Calculated properties

| Compound | Space group | Functional | Result |
|---|---|---|---|
| rhombohedral K2Ca(TeO3)2 | R-3m, #166 | r2SCAN | average Bader charge of K 0.88 e; average Bader charge of Ca 1.62 e; average Bader charge of Te 2.16 e; average Bader charge of O -1.28 e |
| monoclinic potassium actinium cadmium selenide (KAcCdSe3) | P2_1/m, #11 | r²SCAN+rVV10 | average Bader charge of K 0.83 e; average Bader charge of Cd 0.68 e; average Bader charge of Ac 2.00 e; average Bader charge of Se -1.17 e |
| cubic Rb6O(AsO4)Cl | F-43m, #216 | r²SCAN+rVV10 | average Bader charge of Rb 0.82 e; average Bader charge of As 2.76 e; average Bader charge of O -1.36 e; average Bader charge of Cl -0.88 e |
| triclinic intermetallic Zr13Ti2 | P-1, #2 | r2SCAN | average Bader charge of Zr 0.04 e; average Bader charge of Ti -0.26 e |